Compound, Space group, Case, Functional, Result, experiment
Br6 Cs2 In1 Tl3, C2/m, -, r²SCAN+rVV10 shifted to the HSE06 gap, photon energy at which the direct absorption coefficient reaches 1 μm⁻¹ 3.15 eV; calculated absorption onset energy minus bandgap 0.02 eV; photon energy at which the direct absorption coefficient reaches 10 μm⁻¹ 3.87 eV; direct absorption coefficient at 589 nm 0.00 per μm; η_max of an ideal 0.5 μm thick solar cell (direct transitions only) 3.0 %, -
Cd1 Cs2 Ge3 Se8, P2₁2₁2₁, -, r²SCANh, calculated band gap Eg 2.59 eV, band gap = 2.49 eV (orthorhombic)
ScZr2Ni, Cmcm, -, r²SCAN, Vzz(Sc) 1.58 ×10²¹ V/m²; EFG asymmetry parameter η at the Sc site 0.21; magnitude of the Sc quadrupole coupling constant 8.43 MHz; position of the highest-frequency peak in the scandium NQR spectrum 1.80 MHz; Vzz(Zr) 4.87 ×10²¹ V/m²; EFG asymmetry parameter η at the Zr site 0.75, -
wolframite-type GaTaO₄, -, "Ag_Ta, 1-in-8 replacement", r²SCAN+rVV10, substitutional energy 13.15 eV, -
Cu4 P2 Sc1, P4₂/mnm, -, r²SCAN, average volume per atom 13.2 Å3/atom, -
SiAsTe3, R-3, -, r²SCAN+rVV10, ΔE(VB1–VB2) 0.67 eV, -
Pt3AuPd2Cu6, I4mm, -, r²SCAN, calculated band gap Eg 0.00 eV, -
GdAu2Si2, I4/mmm, -, r²SCAN, average partial charge on gadolinium by Bader partitioning 1.65 e; average partial charge on gold by Bader partitioning -0.92 e; average partial charge on silicon by Bader partitioning 0.10 e, -